TiV2Cu (P4mm, #99); r²SCAN; reflectivity (450 nm) 53 %; reflectivity (550 nm) 56 %; reflectivity (633 nm) 57 %; reflectivity (650 nm) 57 %
Na2Ce2US6 (C2/m, #12); r2SCAN+rVV10 shifted to the HSE06 gap; theoretical absorption onset relative to the band gap 0.09 eV; energy at which direct absorption first reaches 10 per micrometre 2.82 eV; α_dir(589 nm) 0.00 per μm; theoretical maximum power conversion efficiency of a 0.5 μm thick solar cell from direct absorption 7.1 %